DFT results

Compound & System & Theory & Mean in-plane Young's modulus of the sheet [N/m] \\
\hline
Mo2WS3Te3 & sheet & PET-OMAD-S (machine-learned potential) & 108.9 \\
AlBN$_{2}$ & free-standing 2D crystal & SevenNet-0 (machine-learned potential) & 122.2 \\